Simulation summary

HSE06+BSE gives cubic BaSiF₆ [Fm3̄m, No. 225] (+3% biaxial strain in the (001) plane) an exciton binding energy (lowest direct state) of 2.132 eV and a refractive index at λ = 589 nm from the Bethe–Salpeter equation of 1.371. HSE06+BSE predicts that rhombohedral Ca₃SeO₆ [R3̄, No. 148] has an exciton binding energy (lowest direct state) of 1.667 eV, an E_opt (first bright exciton) of 4.211 eV and a refractive index at λ = 589 nm from the Bethe–Salpeter equation of 1.952. HSE06+BSE gives rhombohedral Cu₃NbS₃Se [R3m, No. 160] an exciton binding energy (lowest direct state) of 0.518 eV. HSE06+BSE predicts that monoclinic CdTa₂O₆ [C2/m, No. 12] has an exciton binding energy (lowest direct state) of 0.601 eV and a refractive index at λ = 589 nm from the Bethe–Salpeter equation of 2.147. HSE06+BSE predicts that triclinic C₅H₃BrN₂O₂ [P1, No. 1] (at 4 GPa) has an exciton binding energy (lowest direct state) of 1.947 eV and an E_opt (first bright exciton) of 2.357 eV. HSE06+BSE gives tetragonal Ca₂MoSeO₈ [I4̄, No. 82] (+3.6% shear strain between [110] and [001]) an exciton binding energy (lowest direct state) of 2.034 eV, an E_opt (first bright exciton) of 4.828 eV and a refractive index at λ = 589 nm from the Bethe–Salpeter equation of 1.979. HSE06+BSE gives CaGa2P2O7 [R32] an exciton binding energy (lowest direct state) of 0.911 eV, an E_opt (first bright exciton) of 4.187 eV and a refractive index at λ = 589 nm from the Bethe–Salpeter equation of 1.878. HSE06+BSE gives monoclinic CaCdV₂O₇ [C2, No. 5] an exciton binding energy (lowest direct state) of 1.792 eV, an E_opt (first bright exciton) of 3.322 eV and a refractive index at λ = 589 nm from the Bethe–Salpeter equation of 2.063. HSE06+BSE gives trigonal Fr₂HfCl₆ [P3̄m1, No. 164] an exciton binding energy (lowest direct state) of 2.219 eV, an E_opt (first bright exciton) of 3.983 eV and a refractive index at λ = 589 nm from the Bethe–Salpeter equation of 1.842. G0W0+BSE predicts that monoclinic BClBrI [P2₁/m, No. 11] (+1% biaxial strain in the (010) plane) has an exciton binding energy (lowest direct state) of 2.631 eV, an E_opt (first bright exciton) of 5.150 eV and a refractive index at λ = 589 nm from the Bethe–Salpeter equation of 1.696. HSE06+BSE predicts that trigonal Ca₃Sc₃Sn₂TaO₁₄ [P321, No. 150] (at 6 GPa) has an exciton binding energy (lowest direct state) of 0.615 eV, an E_opt (first bright exciton) of 4.191 eV and a refractive index at λ = 589 nm from the Bethe–Salpeter equation of 2.031. HSE06+BSE gives cubic Ba₂AlTaO₆ [Fm3̄m, No. 225] an exciton binding energy (lowest direct state) of 0.763 eV and a refractive index at λ = 589 nm from the Bethe–Salpeter equation of 2.203.